Computed values

CaMg4Au (Pmma) by r2SCAN => abs. cross section per particle volume (small sphere in water, 400–700 nm) 16 μm²/μm³, abs. cross section per particle volume (small sphere in water, 700–1350 nm) 3.6 μm²/μm³
Pd2Se (C2/c) by r2SCAN => abs. cross section per particle volume (small sphere in water, 400–700 nm) 18 μm²/μm³, abs. cross section per particle volume (small sphere in water, 700–1350 nm) 4.0 μm²/μm³
Nd3Ni6Si2 (Im-3m) by r2SCAN => abs. cross section per particle volume (small sphere in water, 400–700 nm) 16 μm²/μm³, abs. cross section per particle volume (small sphere in water, 700–1350 nm) 3.1 μm²/μm³
Sc2AgAu (Fm-3m) by r2SCAN => abs. cross section per particle volume (small sphere in water, 400–700 nm) 26 μm²/μm³, abs. cross section per particle volume (small sphere in water, 700–1350 nm) 11 μm²/μm³
YPdSi3 (I4mm) by r2SCAN => abs. cross section per particle volume (small sphere in water, 400–700 nm) 11 μm²/μm³, abs. cross section per particle volume (small sphere in water, 700–1350 nm) 4.5 μm²/μm³
Ca6PdAu5 (Cmmm) by r2SCAN => abs. cross section per particle volume (small sphere in water, 400–700 nm) 37 μm²/μm³, abs. cross section per particle volume (small sphere in water, 700–1350 nm) 7.5 μm²/μm³
PtGa3 (Cmcm) by r2SCAN => abs. cross section per particle volume (small sphere in water, 400–700 nm) 9.7 μm²/μm³, abs. cross section per particle volume (small sphere in water, 700–1350 nm) 3.7 μm²/μm³
Zr3Ag2 (I4/mmm) by r2SCAN => abs. cross section per particle volume (small sphere in water, 400–700 nm) 14 μm²/μm³, abs. cross section per particle volume (small sphere in water, 700–1350 nm) 5.4 μm²/μm³
GeP4 (P21/c) by r2SCAN => abs. cross section per particle volume (small sphere in water, 400–700 nm) 9.6 μm²/μm³, abs. cross section per particle volume (small sphere in water, 700–1350 nm) 3.6 μm²/μm³
TiP (P63/mmc) by r2SCAN => abs. cross section per particle volume (small sphere in water, 400–700 nm) 14 μm²/μm³, abs. cross section per particle volume (small sphere in water, 700–1350 nm) 7.3 μm²/μm³
Ba2Pt4Ge3As (P-4m2) by r2SCAN => abs. cross section per particle volume (small sphere in water, 400–700 nm) 26 μm²/μm³, abs. cross section per particle volume (small sphere in water, 700–1350 nm) 5.6 μm²/μm³
Ti3InC2 MAX phase by r2SCAN => abs. cross section per particle volume (small sphere in water, 400–700 nm) 12 μm²/μm³, abs. cross section per particle volume (small sphere in water, 700–1350 nm) 5.6 μm²/μm³
Mg2CuN (Cmcm) by r2SCAN => abs. cross section per particle volume (small sphere in water, 400–700 nm) 33 μm²/μm³, abs. cross section per particle volume (small sphere in water, 700–1350 nm) 4.2 μm²/μm³
Mg2Rh4InGe (P4/mmm) by r2SCAN => abs. cross section per particle volume (small sphere in water, 400–700 nm) 17 μm²/μm³, abs. cross section per particle volume (small sphere in water, 700–1350 nm) 5.6 μm²/μm³
SrZn2In2 (I4/mmm) by r2SCAN => abs. cross section per particle volume (small sphere in water, 400–700 nm) 14 μm²/μm³, abs. cross section per particle volume (small sphere in water, 700–1350 nm) 6.9 μm²/μm³
LaCoRuB2 (I-4m2) by r2SCAN => abs. cross section per particle volume (small sphere in water, 400–700 nm) 15 μm²/μm³, abs. cross section per particle volume (small sphere in water, 700–1350 nm) 6.2 μm²/μm³